Compound, Symmetry, Method, Result
cubic Pd7Al, Fm-3m, DFT (r2SCAN), energy above hull 34 meV/atom; cohesive energy 4.35 eV/atom; states at Fermi level 1.30 per eV per atom; unenhanced Sommerfeld coefficient 24.64 mJ/(mol K²); density 10.91 g/cm³
YPd2Ga4, Pnma, DFT (r2SCAN), energy above hull 11 meV/atom; cohesive energy 4.09 eV/atom; states at Fermi level 0.33 per eV per atom; unenhanced Sommerfeld coefficient 5.53 mJ/(mol K²); density 7.97 g/cm³
orthorhombic La3Cu3Au, Imm2, DFT (r2SCAN), energy above hull 51 meV/atom; cohesive energy 4.18 eV/atom; states at Fermi level 0.75 per eV per atom; unenhanced Sommerfeld coefficient 12.32 mJ/(mol K²); density 7.89 g/cm³; formation energy with spin-orbit coupling -0.348 eV/atom
RuAu6Al, P4/mmm, PBEsol+DMFT, electronic heat capacity coefficient γ 17.328 mJ/(mol K²)